Calculated properties

- α-quartz silicon(IV) oxide (P3221), copper interstitial complexed with sulfur at the oxygen position: hybrid DFT (HSE06) net spin moment (charge +1) 0 μB
- A-type lanthanum(III) oxide, yttrium at the lanthanum position complexed with nitrogen at the oxygen position: hybrid DFT (HSE06) (remark: the host may rearrange around N_O–Y_La(+4)) net spin moment (charge +4) 1 μB
- hexagonal germanium oxide, nitrogen at the oxygen position complexed with aluminum at the germanium position: hybrid DFT (HSE06) net spin moment (charge +1) 1 μB, net spin moment (charge 0) 2 μB, net spin moment (charge -1) 1 μB, net spin moment (charge -2) 0 μB
- 4H-SiC (P63mc), Sc on Si's site next to Sc on Si's site: hybrid DFT (HSE06) net spin moment (charge -1) 1 μB, net spin moment (charge -2) 0 μB
- InGaZnO4 (P2/m), Hf on In's site next to a vacancy of In, an ordered alloy: hybrid DFT (HSE06) (remark: the host may rearrange around Hf_In–v_In(+1); Hf_In–v_In can rearrange into a lower defect) net spin moment (charge +1) 1 μB
- BN (F-43m), C on B's site next to C on B's site: hybrid DFT (HSE06) net spin moment (charge +2) 0 μB, net spin moment (charge +1) 1 μB, net spin moment (charge 0) 0 μB
- 2H-tungsten(IV) selenide, hydrogen interstitial complexed with oxygen at the selenium position: hybrid DFT (HSE06) net spin moment (charge +1) 0 μB, net spin moment (charge 0) 1 μB, net spin moment (charge -1) 0 μB
- 2H-molybdenum(IV) sulfide (P63/mmc), selenium at the sulfur position: hybrid DFT (HSE06) net spin moment (charge 0) 0 μB
- cubic scandium(III) oxide (Ia-3), nitrogen at the oxygen position complexed with magnesium at the scandium position: hybrid DFT (HSE06) net spin moment (charge +3) 1 μB, net spin moment (charge +2) 2 μB, net spin moment (charge +1) 1 μB, net spin moment (charge 0) 0 μB, net spin moment (charge -1) 1 μB, net spin moment (charge -2) 0 μB
- ZB indium monophosphide, magnesium at the indium position: hybrid DFT (HSE06) net spin moment (charge -1) 0 μB
- m-hafnium dioxide, barium at the hafnium position complexed with barium at the hafnium position: hybrid DFT (HSE06) (remark: a lower state of Ba_Hf–Ba_Hf(+1) may be missing) net spin moment (charge +1) 1 μB
- α-aluminium oxide (R-3c), titanium at the aluminum position complexed with germanium at the aluminum position: hybrid DFT (HSE06) net spin moment (charge +2) 0 μB, net spin moment (charge +1) 1 μB, net spin moment (charge -1) 1 μB, net spin moment (charge -2) 2 μB, net spin moment (charge -4) 2 μB
- zinc-blende cadmium(II) telluride, tellurium vacancy complexed with silver at the cadmium position: hybrid DFT (HSE06) net spin moment (charge +1) 0 μB, net spin moment (charge -1) 0 μB